Q: What does r2SCAN give for K2ZrV2O8 [P-3, trigonal]?
A: The minimum V–O interatomic distance is 1.65 Å, the minimum Zr–O interatomic distance is 2.09 Å and the minimum K–O interatomic distance is 2.64 Å.

Q: What does r²SCAN+rVV10 give for Ag4Sb3Te8 [C2/m]?
A: The minimum Ag–Te interatomic distance is 2.74 Å and the minimum Sb–Te interatomic distance is 2.97 Å.

Q: What does r²SCAN+rVV10 give for Ba2GeSbTe5 [Cmc21, orthorhombic]?
A: The minimum Ge–Te interatomic distance is 2.63 Å, the minimum Sb–Te interatomic distance is 2.87 Å and the minimum Ba–Te interatomic distance is 3.47 Å.

Task: estimate the r2SCAN result for CaSc2Mg3 [P4/mmm, tetragonal].
Answer: minimum Sc–Mg interatomic distance 3.13 Å and minimum Ca–Mg interatomic distance 3.42 Å

Q: What does r²SCAN+U give for Cu3Co3Te2O16 [P1]?
A: The minimum Co–O interatomic distance is 1.84 Å, the minimum Cu–O interatomic distance is 1.84 Å and the minimum Te–O interatomic distance is 1.90 Å.

Task: estimate the r²SCAN+U+rVV10 result for CsMnIn2Br5 [I4/mcm, tetragonal].
Answer: minimum Mn–Br interatomic distance 2.51 Å, minimum In–Br interatomic distance 3.24 Å and minimum Cs–Br interatomic distance 3.66 Å

Q: What does r2SCAN give for La3Pt7B2 [R-3m, rhombohedral]?
A: The minimum Pt–B interatomic distance is 2.18 Å, the shortest Pt–Pt distance is 2.78 Å and the minimum La–Pt interatomic distance is 3.18 Å.

Q: What does r2SCAN give for YThOsGa [Amm2, orthorhombic]?
A: The minimum Os–Ga interatomic distance is 2.66 Å, the minimum Th–Os interatomic distance is 2.91 Å and the minimum Y–Ga interatomic distance is 2.98 Å.